Task: estimate the DFT (r2SCAN) result for Cs3EuF7 (Cm).
Answer: effective density of valence states at 300 K 7.6e+20 per cm³, distance to the next valence band of its spin 0.01 eV and distance to the valence top of the other spin 0.13 eV